Calculated properties

| crystal | symmetry | method | remark | result |
|---|---|---|---|---|
| hexagonal CW | P-6m2 | SevenNet-0 (machine-learned potential) | - | volume of the unit cell (Z = 1) 21.15 Å³ |
| LiMg2Sn | Cm | DFT (LDA) | - | volume of the unit cell (8 atoms) 165.5 Å³ |
| Bi2MgO6 | P42/mnm | r2SCAN+rVV10 | - | volume of the unit cell 227.6 Å³; number of formula units Z 2 |
| EuAg7Mn7InF48 | P1 | r2SCAN+U | - | volume of the unit cell 844.8 Å³; number of formula units Z 1 |
| ordered Cs0.5Rb0.5TlCl3 | F-43m | PET-OMat-S (machine-learned potential) | - | volume of the unit cell (40 atoms) 1440 Å³ |
| INi2P | R-3m | MACE-MPA-0 (machine-learned potential) | doubtful: it relaxed to a cell whose proportions differ from the given one's by over 8% | volume of the unit cell (hexagonal axes) 219.2 Å³; number of atoms in the cell 12 |
| ordered Sn0.75Ge0.25O2 | Pmm2 | SevenNet-0 (machine-learned potential) | - | volume of the unit cell 285.5 Å³; number of atoms in the cell 24; volume per atom 11.90 Å³ |
| Au6Cu3Zn2 | P-1 | DFT (r2SCAN) | - | volume of the unit cell 168.1 Å³; number of formula units Z 1 |
| PSTe2Y2 | P-3m1 | DFT (PBEsol) | - | volume of the unit cell 142.3 Å³; number of atoms in the cell 6; volume per atom 23.72 Å³ |
| NTh2 | P-3m1 | DFT (r2SCAN) | - | volume of the unit cell 404.3 Å³; number of formula units Z 6 |
| Ag2CdSe4Si | I-42m | PET-OMAD-S (machine-learned potential) | - | volume of the unit cell 399.2 Å³; number of atoms in the cell 16; volume per atom 24.95 Å³ |
| S | P3121 | PBE+D3(BJ) | doubtful | volume of the unit cell (3 atoms) 71.57 Å³ |
| InSc2Zn | P4/mmm | r2SCAN+SOC | - | volume of the unit cell 81.28 Å³; number of formula units Z 1; volume per atom 20.32 Å³ |
| TbFeO3 | R3c | DFT (r2SCAN) | - | volume of the unit cell (hexagonal axes) 347.1 Å³; number of formula units Z 6 |
| Be2Hf | P6/mmm | DFT (r2SCAN) | - | volume of the unit cell 39.18 Å³; number of atoms in the cell 3 |
| Au2Ca2Sc | P4/mbm | DFT (r2SCAN) | - | volume of the unit cell (Z = 2) 248.8 Å³ |
| RbLiZnO2 | I-4m2 | DFT (PBEsol) | - | volume of the unit cell 138.2 Å³; number of atoms in the cell 10 |
| GaN3ScY | P3m1 | DFT (r2SCAN) | - | volume of the unit cell 70.50 Å³; number of atoms in the cell 6 |
| Na2HfS3 | C2/c | hybrid DFT (HSE06) | - | volume of the unit cell 1003 Å³; number of atoms in the cell 48 |
| Al4As2NP | R3m | DFT (PBE) | - | volume of the unit cell (hexagonal axes) 465.3 Å³; number of atoms in the cell 24 |
| LiAg2Cd | Fm-3m | DFT (PBE) | - | volume of the unit cell 287.5 Å³; number of atoms in the cell 16 |
| Y4PtAsS2 | P2/m | DFT (r2SCAN) | - | volume of the unit cell 184.2 Å³; number of formula units Z 1 |
| Ga6La2Mg | P-3m1 | DFT (r2SCAN) | - | volume of the unit cell (9 atoms) 190.6 Å³ |
| TiTa2Nb5C4 | P3m1 | DFT (PBEsol) | - | volume of the unit cell 163.2 Å³; number of formula units Z 1; volume per atom 13.60 Å³ |
| Nd(HCO2)(SO4)·H2O | P41 | r2SCAN+rVV10 | - | volume of the unit cell 548.1 Å³; number of atoms in the cell 52; volume per atom 10.54 Å³ |
| ordered PbSnSe0.5Te1.5 | R-3m | DFT (PBEsol) | - | volume of the unit cell (hexagonal axes) 742.1 Å³; number of atoms in the cell 24 |
| AlCa2O18Sn5Sr3Y | P21/m | hybrid DFT (HSE06) | - | volume of the unit cell (60 atoms) 737.4 Å³ |
| AgAuLaPd | Pmmm | TPSS | - | volume of the unit cell 83.66 Å³; number of formula units Z 1 |
| CsLiS | P4/nmm | r2SCAN+rVV10 | - | volume of the unit cell 152.1 Å³; number of formula units Z 2; volume per atom 25.35 Å³ |
| F2Ge | P212121 | DFT (r2SCAN) | - | volume of the unit cell (Z = 4) 195.7 Å³ |
| AgI2Li4N | Immm | PET-MAD-S 1.6 (machine-learned potential) | - | volume of the unit cell 339.0 Å³; number of atoms in the cell 16; volume per atom 21.19 Å³ |
| Cl5K3Sn | P21/c | DFT (r2SCAN) | - | volume of the unit cell (36 atoms) 1073 Å³ |